{"compound": "Zn2CaSb2", "space_group": "#164", "system": "electron transport", "method": "HSE06 with spin–orbit coupling", "Seebeck coefficient at 300 K (doping 1e+18 per cm³) [μV/K]": -408, "Seebeck coefficient at 300 K (doping 1e+19 per cm³) [μV/K]": -232, "Seebeck coefficient at 300 K (doping 1e+20 per cm³) [μV/K]": -110, "Seebeck coefficient at 300 K (doping 1e+21 per cm³) [μV/K]": -26}
{"compound": "Fe2GaC", "space_group": "P63/mmc", "method": "MS1", "remark": "not the ground state", "density of states within about 0.2 eV of the Fermi level [states/eV per atom]": 0.601, "spin polarisation near the Fermi level [%]": -61.91, "largest spin moment on one atom [μB]": 1.451}
{"compound": "C14H12ClNO2", "space_group": "#2", "method": "r2SCAN+rVV10", "electron mass (at 16° from a) [m_e]": 4.7, "electron mass (at 26° from the normal to the ac plane) [m_e]": 8.6, "electron mass (at 9° from [011]) [m_e]": 19}
{"compound": "CuYLa2O5", "space_group": "#11", "method": "r2SCAN", "density [g/cm³]": 5.47, "energy above competing phases [meV/atom]": 69, "cohesive energy [eV/atom]": 6.49}
{"compound": "stillwellite-type BaBPO5", "system": "N_O defect, site 6c at 0.14 0.32 0.96", "method": "r2SCAN with HSE06 band edges", "unpaired electrons (charge 0)": 1, "unpaired electrons (charge -1)": 0.00}
{"compound": "C14H24Pb2", "space_group": "C2/m", "method": "PET-OMAD-S+D3(BJ) (machine-learned potential)", "lowest optical phonon at the zone centre (negative if imaginary) [cm⁻¹]": -30.31}
{"compound": "TaSBr", "space_group": "#216", "method": "r2SCAN", "magnetisation [T]": 0.086}
{"compound": "CmSCl", "space_group": "P21/c", "method": "r2SCAN+rVV10", "electron mass (along c) [m_e]": 3.7, "electron mass (normal to the bc plane) [m_e]": 10, "electron mass (along b) [m_e]": 13}
{"compound": "SnBaH2Cl8", "space_group": "#2", "method": "r2SCAN+rVV10 shifted to the HSE06 gap", "onset of direct absorption at 1 per μm [eV]": 4.14, "calculated onset above band gap [eV]": 0.17, "onset of direct absorption at 10 per μm [eV]": 4.76, "direct absorption at 589 nm [per μm]": 0.00, "efficiency of an ideal solar cell 0.5 μm thick by direct absorption [%]": 0.0}
{"compound": "Co2VB4", "space_group": "#71", "method": "r2SCAN", "shear modulus [GPa]": 212, "Young's modulus [GPa]": 519, "Poisson ratio": 0.22, "density [g/cm³]": 6.55, "hydrostatic bulk modulus [GPa]": 309, "universal anisotropy index": 0.07}
{"compound": "ReW2S4Se2", "space_group": "#8", "method": "PET-OMAD-S (machine-learned potential)", "remark": "doubtful: it includes the strain energy of another functional's geometry", "energy of formation [eV per atom]": -0.64}
{"compound": "non-crystalline SiAlOxNy (Si:Al = 67:33, O:N = 63:37)", "method": "r2SCAN+rVV10", "remark": "a learned potential made the glass", "mean Born charge (Al) [e]": 2.75, "mean Born charge (N) [e]": -2.19, "mean Born charge (O) [e]": -1.86, "mean Born charge (Si) [e]": 3.21}
{"compound": "In3Pt2", "space_group": "#164", "method": "r2SCAN", "mean Bader basin volume (Pt) [Å³]": 23.2, "mean Bader basin volume (In) [Å³]": 18.0}
{"compound": "Sr5Cu3", "space_group": "I4/mcm", "method": "r2SCAN", "nearest neighbours (Cu–Cu) [Å]": 2.42, "nearest neighbours (Sr–Cu) [Å]": 3.26}
{"compound": "BePtV6", "space_group": "#200", "method": "r2SCAN", "remark": "the magnetic order is undecided", "net moment [μB per atom]": 0.00}
{"compound": "SnCa2O4", "space_group": "#55", "system": "Li_Ca defect, in the growth that favours it most", "method": "r2SCAN with HSE06 band edges", "formation energy with Fermi level at valence band top (charge +2) [eV]": 0.36, "formation energy with Fermi level at valence band top (charge 0) [eV]": 1.88, "formation energy with Fermi level at valence band top (charge -1) [eV]": 3.13}
{"compound": "Sc6O5", "space_group": "#12", "method": "r2SCAN", "elastic constant (C44) [GPa]": 72.8, "elastic constant (C55) [GPa]": 89.9, "elastic constant (C66) [GPa]": 82.8, "elastic constant (C15) [GPa]": 4.7, "elastic constant (C25) [GPa]": -2.4, "elastic constant (C35) [GPa]": 1.5}
{"compound": "CoTa4Si", "space_group": "#65", "method": "r2SCAN", "bulk modulus [GPa]": 232}
{"compound": "TiSTe", "space_group": "#187", "method": "r2SCAN+D3(BJ)+SOC", "density of states within about 0.2 eV of the Fermi level [states/eV per atom]": 0.745, "largest spin moment on one atom [μB]": 0.021}
{"compound": "Mg2GeO4", "space_group": "I-42d", "observed": "Mg2GeO4 (spinel, Fd-3m): optical gap = 5.1 eV (film, spectroscopic ellipsometry)", "method": "B3LYP", "calculated smallest direct gap [eV]": 5.493}
{"compound": "CdAg2SiO4", "space_group": "#82", "method": "HSE06 with spin–orbit coupling", "undoped conductivity over relaxation time (a, 600 K) [×10¹⁸ per Ω m s]": 2.7e-05, "undoped conductivity over relaxation time (a, 900 K) [×10¹⁸ per Ω m s]": 0.0027, "undoped conductivity over relaxation time (c, 600 K) [×10¹⁸ per Ω m s]": 2.1e-05, "undoped conductivity over relaxation time (c, 900 K) [×10¹⁸ per Ω m s]": 0.0022}
{"compound": "In5AlP2As4", "space_group": "R3", "method": "LDA", "energy of formation [eV per atom]": -0.25}
{"compound": "UC10O2N2H10Cl4", "space_group": "#2", "method": "r2SCAN+rVV10", "field gradient Vzz (N) [×10²¹ V/m²]": 1.41, "field gradient's asymmetry (N)": 0.26, "quadrupole coupling size (N) [MHz]": 0.699, "highest NQR line (N) [MHz]": 0.570, "field gradient Vzz (U) [×10²¹ V/m²]": 73.1, "field gradient's asymmetry (U)": 0.14}
{"compound": "Rh4NiLa2P3", "space_group": "#115", "method": "r2SCAN", "bulk modulus [GPa]": 161}